First-principles data

When Rh₂HgS₄ in Fd3̄m, no. 227 is calculated with r2SCAN + SOC, the spin-orbit-induced spin splitting in the valence band is 0.00 meV, the spin-splitting parameter α of the valence band is 0.00 eV Å, the conduction-band spin splitting Δc is 0.00 meV and the k-linear conduction-band spin-splitting coefficient is 0.00 eV Å. We ran r2SCAN + SOC on Ca2HfO4 in Pbam and found that its spin-orbit-induced spin splitting in the valence band is 0.00 meV, its spin-splitting parameter α of the valence band is 0.00 eV Å, its conduction-band spin splitting Δc is 0.00 meV and its k-linear conduction-band spin-splitting coefficient is 0.00 eV Å. We ran r2SCAN + SOC on In₂AgF₇ in R3̄m, no. 166 and found that its spin-orbit-induced spin splitting in the valence band is 0.00 meV, its spin-splitting parameter α of the valence band is 0.00 eV Å, its conduction-band spin splitting Δc is 0.00 meV and its k-linear conduction-band spin-splitting coefficient is 0.00 eV Å. We ran r2SCAN + SOC on Na₅H₇Se₄O₁₈ in P1̄, no. 2 and found that its spin-orbit-induced spin splitting in the valence band is 0.00 meV, its spin-splitting parameter α of the valence band is 0.00 eV Å, its conduction-band spin splitting Δc is 0.00 meV and its k-linear conduction-band spin-splitting coefficient is 0.00 eV Å. We ran r2SCAN + SOC on RuAcNaH₆ in P3m1, no. 156 and found that its spin-orbit-induced spin splitting in the valence band is 14 meV and its conduction-band spin splitting Δc is 42 meV. When CdCaNa₂F₆ in P2₁/c, no. 14 is calculated with r2SCAN + SOC, the spin-orbit-induced spin splitting in the valence band is 0.00 meV, the spin-splitting parameter α of the valence band is 0.00 eV Å, the conduction-band spin splitting Δc is 0.00 meV and the k-linear conduction-band spin-splitting coefficient is 0.00 eV Å.